La5ZnSn2 (I4/mcm, #140); r²SCAN; unit cell volume (Z = 4) 1008 Å³
LaZn2Al2 (I4/mmm, #139); r²SCAN; unit cell volume (Z = 2) 197.8 Å³
HfAs2 (Pnma); r2SCAN+rVV10; unit cell volume (12 atoms) 223.3 Å³
PaOTeI (R3m, #160); r2SCAN+rVV10; unit cell volume (hexagonal axes, Z = 3) 313.1 Å³
Rb4KNaAs2 (P-6m2, #187); PBEsol; unit cell volume 299.5 Å³; number of formula units Z 1
CaCoIn (Pnma); HSE06; unit cell volume (12 atoms) 246.9 Å³
ordered Zr0.75Ti0.25S2 (Pmm2, #25); PBEsol; unit cell volume (12 atoms) 276.2 Å³
Sn2Si4GeC (Pm, #6); r²SCAN; unit cell volume 167.1 Å³; number of formula units Z 1
zero-dimensional perovskite Cs4PbBr6 (R-3c); r2SCAN+rVV10; unit cell volume (hexagonal axes, 66 atoms) 2761 Å³
Ca2HfSe4 (I4/mmm, #139); PBEsol; unit cell volume (Z = 2) 380.0 Å³
dialuminum tritelluride (Al2Te3) (I41md, #109); r²SCAN; unit cell volume 717.6 Å³; number of atoms in the cell 20
Ca2CuCoO4 (P4/mmm, #123); r2SCAN+U; unit cell volume (8 atoms) 94.80 Å³
Ta5Fe (P4/mmm, #123); HSEsol; unit cell volume 100.2 Å³; number of formula units Z 1
VMo2C2 (Pbcn, #60); r²SCAN; unit cell volume 443.6 Å³; number of atoms in the cell 40; volume per atom 11.09 Å³
CoIn2 (P4/mmm); PBEsol; unit cell volume 56.50 Å³; number of atoms in the cell 3
LaCoN3 (P21/c, #14); r²SCAN; unit cell volume 260.6 Å³; number of formula units Z 4